With HSE06, we obtain for Ca2LaPt2PdGa3 [Amm2] a volume of the unit cell of 372.0 Å³ and a number of atoms in the cell of 18.
Calculations on As7 Fe2 Ge5 Rb6 [#160] with PBEsol yield a volume of the unit cell (hexagonal axes, 60 atoms) of 1587 Å³.
Calculations on As4 Li1 Na1 Sn4 [#10] with PBE yield a volume of the unit cell of 256.2 Å³, a number of formula units Z of 1 and a volume per atom of 25.62 Å³.
With PBEsol, we obtain for N3 P1 Si4 [#12] a volume of the unit cell of 453.0 Å³, a number of atoms in the cell of 32 and a volume per atom of 14.16 Å³.
Calculations on CsHf2Te3Se [P21/m] with r²SCAN+rVV10 yield a volume of the unit cell (Z = 2) of 496.9 Å³.
With r²SCAN, we obtain for B4 Ta1 U1 [#191] a volume of the unit cell of 60.60 Å³ and a number of atoms in the cell of 6.
With PBEsol, we obtain for SrCaSi [F-43m] a volume of the unit cell of 392.6 Å³, a number of atoms in the cell of 12 and a volume per atom of 32.72 Å³.
With r²SCAN+rVV10, we obtain for rhombohedral aluminum carbide a volume of the unit cell (hexagonal axes) of 239.8 Å³, a number of formula units Z of 3 and a volume per atom of 11.42 Å³.
Calculations on Au1 Sb2 Sn1 [#65] with AM05 yield a volume of the unit cell (8 atoms) of 201.4 Å³.
Calculations on As1 Ba4 Br2 Sb1 [#10] with r²SCAN yield a volume of the unit cell of 327.6 Å³ and a number of formula units Z of 1.
Calculations on As4 Ga6 P1 Sb1 [#25] with r²SCAN yield a volume of the unit cell (12 atoms) of 279.1 Å³ and a volume per atom of 23.25 Å³.
Calculations on K3Na2Br5 [I4/mmm] with MACE-MPA-0 (machine-learned potential) yield a volume of the unit cell of 682.0 Å³, a number of atoms in the cell of 20 and a volume per atom of 34.10 Å³.